Simulation summary

crystal; symmetry; theory; result
Ru2Rh3Pt4; #12; r2SCAN; "plasma frequency 5.30 eV; rms Fermi velocity 3.61 ×10⁵ m/s; resistivity times mean free path 6.92 ×10⁻¹⁶ Ω m²; lowest plasma frequency 4.87 eV; highest plasma frequency 5.51 eV; resistivity times mean free path along best axis 6.29 ×10⁻¹⁶ Ω m²"
Sc3Ru2Ge3; Cmcm; r2SCAN; "plasma frequency 2.18 eV; rms Fermi velocity 2.94 ×10⁵ m/s; resistivity times mean free path 32.2 ×10⁻¹⁶ Ω m²; lowest plasma frequency 1.53 eV; highest plasma frequency 2.85 eV; resistivity times mean free path along best axis 20.0 ×10⁻¹⁶ Ω m²"
SrZrPd2Sb2; P-3m1; r2SCAN; "plasma frequency 2.31 eV; rms Fermi velocity 3.14 ×10⁵ m/s; resistivity times mean free path 34.4 ×10⁻¹⁶ Ω m²; lowest plasma frequency 1.17 eV; highest plasma frequency 2.71 eV; resistivity times mean free path along best axis 25.8 ×10⁻¹⁶ Ω m²"
SrPd4In2Ga; #166; r2SCAN; "plasma frequency 5.68 eV; rms Fermi velocity 7.61 ×10⁵ m/s; resistivity times mean free path 12.4 ×10⁻¹⁶ Ω m²; lowest plasma frequency 4.13 eV; highest plasma frequency 6.31 eV; resistivity times mean free path along best axis 10.1 ×10⁻¹⁶ Ω m²"
MoIr5Ga4; #123; r2SCAN; "plasma frequency 5.02 eV; rms Fermi velocity 6.39 ×10⁵ m/s; resistivity times mean free path 13.8 ×10⁻¹⁶ Ω m²; lowest plasma frequency 4.84 eV; highest plasma frequency 5.11 eV; resistivity times mean free path along best axis 13.2 ×10⁻¹⁶ Ω m²"
Fe2NbGe; #225; r2SCAN; "plasma frequency 3.70 eV; rms Fermi velocity 4.88 ×10⁵ m/s; resistivity times mean free path 18.4 ×10⁻¹⁶ Ω m²"
PdCuZn6; #12; r2SCAN; "plasma frequency 7.49 eV; rms Fermi velocity 11.5 ×10⁵ m/s; resistivity times mean free path 10.3 ×10⁻¹⁶ Ω m²; lowest plasma frequency 6.66 eV; highest plasma frequency 8.32 eV; resistivity times mean free path along best axis 8.75 ×10⁻¹⁶ Ω m²"
La3Pd8Ag; #160; r2SCAN; "plasma frequency 2.06 eV; rms Fermi velocity 2.93 ×10⁵ m/s; resistivity times mean free path 37.8 ×10⁻¹⁶ Ω m²; lowest plasma frequency 1.78 eV; highest plasma frequency 2.18 eV; resistivity times mean free path along best axis 33.8 ×10⁻¹⁶ Ω m²"
Zr6VRu5; #71; r2SCAN; "plasma frequency 3.23 eV; rms Fermi velocity 4.53 ×10⁵ m/s; resistivity times mean free path 23.5 ×10⁻¹⁶ Ω m²; lowest plasma frequency 3.09 eV; highest plasma frequency 3.47 eV; resistivity times mean free path along best axis 21.2 ×10⁻¹⁶ Ω m²"
ScPt2B; #180; r2SCAN; "plasma frequency 1.20 eV; rms Fermi velocity 2.13 ×10⁵ m/s; resistivity times mean free path 87.8 ×10⁻¹⁶ Ω m²; lowest plasma frequency 1.03 eV; highest plasma frequency 1.49 eV; resistivity times mean free path along best axis 76.8 ×10⁻¹⁶ Ω m²"
Ba3Pd2Ag4; C2/m; r2SCAN; "plasma frequency 3.68 eV; rms Fermi velocity 6.52 ×10⁵ m/s; resistivity times mean free path 24.5 ×10⁻¹⁶ Ω m²; lowest plasma frequency 2.81 eV; highest plasma frequency 4.11 eV; resistivity times mean free path along best axis 19.7 ×10⁻¹⁶ Ω m²"
Zr3Pd2Ga4; #12; r2SCAN; "plasma frequency 2.90 eV; rms Fermi velocity 3.02 ×10⁵ m/s; resistivity times mean free path 19.4 ×10⁻¹⁶ Ω m²; lowest plasma frequency 2.34 eV; highest plasma frequency 3.76 eV; resistivity times mean free path along best axis 11.6 ×10⁻¹⁶ Ω m²"
ScZr9Al2; #123; r2SCAN; "plasma frequency 2.60 eV; rms Fermi velocity 2.29 ×10⁵ m/s; resistivity times mean free path 18.7 ×10⁻¹⁶ Ω m²; lowest plasma frequency 2.17 eV; highest plasma frequency 2.79 eV; resistivity times mean free path along best axis 16.1 ×10⁻¹⁶ Ω m²"
Ce2TaS6; #14; r2SCAN; "plasma frequency 0.44 eV; rms Fermi velocity 0.51 ×10⁵ m/s; resistivity times mean free path 144 ×10⁻¹⁶ Ω m²; lowest plasma frequency 0.30 eV; highest plasma frequency 0.60 eV; resistivity times mean free path along best axis 83.3 ×10⁻¹⁶ Ω m²"
SrFeAgP; #129; r2SCAN; "plasma frequency 2.50 eV; rms Fermi velocity 3.87 ×10⁵ m/s; resistivity times mean free path 36.7 ×10⁻¹⁶ Ω m²; lowest plasma frequency 1.43 eV; highest plasma frequency 2.88 eV; resistivity times mean free path along best axis 29.7 ×10⁻¹⁶ Ω m²"
Ta2Ru6B; #225; r2SCAN; "plasma frequency 4.68 eV; rms Fermi velocity 4.30 ×10⁵ m/s; resistivity times mean free path 10.7 ×10⁻¹⁶ Ω m²"
Ba2In3Sn; #25; r2SCAN; "plasma frequency 2.50 eV; rms Fermi velocity 4.69 ×10⁵ m/s; resistivity times mean free path 38.2 ×10⁻¹⁶ Ω m²; lowest plasma frequency 2.37 eV; highest plasma frequency 2.56 eV; resistivity times mean free path along best axis 34.9 ×10⁻¹⁶ Ω m²"
ZnPt2Se3; #164; r2SCAN; "plasma frequency 1.70 eV; rms Fermi velocity 4.78 ×10⁵ m/s; resistivity times mean free path 90.6 ×10⁻¹⁶ Ω m²; lowest plasma frequency 1.27 eV; highest plasma frequency 1.88 eV; resistivity times mean free path along best axis 76.3 ×10⁻¹⁶ Ω m²"
ThIrSi3; I4mm; r2SCAN; "plasma frequency 3.77 eV; rms Fermi velocity 5.26 ×10⁵ m/s; resistivity times mean free path 20.0 ×10⁻¹⁶ Ω m²; lowest plasma frequency 2.77 eV; highest plasma frequency 4.17 eV; resistivity times mean free path along best axis 17.3 ×10⁻¹⁶ Ω m²"
Cr3Fe2Si2; #160; r2SCAN; "plasma frequency 2.31 eV; rms Fermi velocity 1.88 ×10⁵ m/s; resistivity times mean free path 21.9 ×10⁻¹⁶ Ω m²; lowest plasma frequency 1.36 eV; highest plasma frequency 2.66 eV; resistivity times mean free path along best axis 16.2 ×10⁻¹⁶ Ω m²"
ScMoCr4; F-43m; r2SCAN; "plasma frequency 4.45 eV; rms Fermi velocity 4.25 ×10⁵ m/s; resistivity times mean free path 11.0 ×10⁻¹⁶ Ω m²"
Ag5TeS6; #12; r2SCAN; "plasma frequency 3.19 eV; rms Fermi velocity 3.58 ×10⁵ m/s; resistivity times mean free path 18.4 ×10⁻¹⁶ Ω m²; lowest plasma frequency 2.72 eV; highest plasma frequency 3.47 eV; resistivity times mean free path along best axis 15.8 ×10⁻¹⁶ Ω m²"
RhPdGa; I4mm; r2SCAN; "plasma frequency 5.90 eV; rms Fermi velocity 6.11 ×10⁵ m/s; resistivity times mean free path 8.88 ×10⁻¹⁶ Ω m²; lowest plasma frequency 5.55 eV; highest plasma frequency 6.06 eV; resistivity times mean free path along best axis 8.35 ×10⁻¹⁶ Ω m²"
CaInSb; #139; r2SCAN+rVV10; "plasma frequency 3.59 eV; rms Fermi velocity 4.59 ×10⁵ m/s; resistivity times mean free path 19.2 ×10⁻¹⁶ Ω m²; lowest plasma frequency 2.96 eV; highest plasma frequency 3.87 eV; resistivity times mean free path along best axis 17.1 ×10⁻¹⁶ Ω m²"
BaRhIr2Ga4; #166; r2SCAN; "plasma frequency 3.86 eV; rms Fermi velocity 5.24 ×10⁵ m/s; resistivity times mean free path 18.9 ×10⁻¹⁶ Ω m²; lowest plasma frequency 2.05 eV; highest plasma frequency 4.50 eV; resistivity times mean free path along best axis 14.5 ×10⁻¹⁶ Ω m²"
Ba2Cu3Al5; #72; r2SCAN; "plasma frequency 3.56 eV; rms Fermi velocity 4.31 ×10⁵ m/s; resistivity times mean free path 18.1 ×10⁻¹⁶ Ω m²; lowest plasma frequency 2.99 eV; highest plasma frequency 3.85 eV; resistivity times mean free path along best axis 15.9 ×10⁻¹⁶ Ω m²"
ZrPdZn; Cmcm; r2SCAN; "plasma frequency 3.88 eV; rms Fermi velocity 4.02 ×10⁵ m/s; resistivity times mean free path 14.6 ×10⁻¹⁶ Ω m²; lowest plasma frequency 3.63 eV; highest plasma frequency 4.20 eV; resistivity times mean free path along best axis 13.3 ×10⁻¹⁶ Ω m²"
B31 rhodium germanide; -; r2SCAN; "plasma frequency 4.15 eV; rms Fermi velocity 4.71 ×10⁵ m/s; resistivity times mean free path 13.9 ×10⁻¹⁶ Ω m²; lowest plasma frequency 2.56 eV; highest plasma frequency 5.74 eV; resistivity times mean free path along best axis 7.74 ×10⁻¹⁶ Ω m²"
MnPtZn2; #59; r2SCAN; "plasma frequency 4.72 eV; rms Fermi velocity 6.56 ×10⁵ m/s; resistivity times mean free path 15.0 ×10⁻¹⁶ Ω m²; lowest plasma frequency 2.69 eV; highest plasma frequency 6.05 eV; resistivity times mean free path along best axis 9.60 ×10⁻¹⁶ Ω m²"
Sc6Si5; #72; r2SCAN; "plasma frequency 1.54 eV; rms Fermi velocity 1.91 ×10⁵ m/s; resistivity times mean free path 45.2 ×10⁻¹⁶ Ω m²; lowest plasma frequency 1.18 eV; highest plasma frequency 1.88 eV; resistivity times mean free path along best axis 37.5 ×10⁻¹⁶ Ω m²"
TiRu3Al2; P4/mmm; r2SCAN; "plasma frequency 5.87 eV; rms Fermi velocity 5.01 ×10⁵ m/s; resistivity times mean free path 8.37 ×10⁻¹⁶ Ω m²; lowest plasma frequency 5.55 eV; highest plasma frequency 6.02 eV; resistivity times mean free path along best axis 8.20 ×10⁻¹⁶ Ω m²"
Mg14SnBi; Amm2; r2SCAN; "plasma frequency 5.17 eV; rms Fermi velocity 8.07 ×10⁵ m/s; resistivity times mean free path 15.7 ×10⁻¹⁶ Ω m²; lowest plasma frequency 4.98 eV; highest plasma frequency 5.30 eV; resistivity times mean free path along best axis 14.9 ×10⁻¹⁶ Ω m²"